Calculated properties

DFT (r2SCAN) predicts that aluminum tin silicide (Al2SnSi2) (space group Amm2, No. 38) has a cell volume of 3293 Å³ and a number of atoms in the cell of 160. DFT (LDA) predicts that intermetallic TaRh (space group Pm-3m, No. 221) has a volume of the conventional unit cell of 30.79 Å³ and a number of atoms in the cell of 2. PET-OMat-S (machine-learned potential) predicts that sodium nickel palladium arsenide (Na4NiPdAs4) (space group C2/m, No. 12) has a conventional cell volume of 444.9 Å³ and a number of formula units Z of 2. PET-OMat-S (machine-learned potential) gives SrLa3Mg2 (space group P4/mmm) a unit cell volume (Z = 1) of 216.3 Å³. DFT (r2SCAN) gives rhombohedral BaTiO3 (space group R3m) a cell volume V (hexagonal axes) of 195.4 Å³ and a number of atoms in the cell of 15. optB88-vdW predicts that silver vanadium selenide (Ag3VSe4) (space group P-43m, No. 215) has a unit cell volume (8 atoms) of 240.0 Å³. SevenNet-0 (machine-learned potential) predicts that manganous sulfide (space group P63/mmc, No. 194) has a conventional cell volume (4 atoms) of 67.71 Å³. SCAN+rVV10 gives lutetium oxide (Lu2O) (space group P-3m1, No. 164) a unit cell volume of 53.72 Å³ and a number of formula units Z of 1.